Crystal; Space group; Theory; Remark; Surface energy [J/m2]
triclinic Au3GaN20O56 (011) surface; P-1; r2SCAN+rVV10; may be polar; 0.3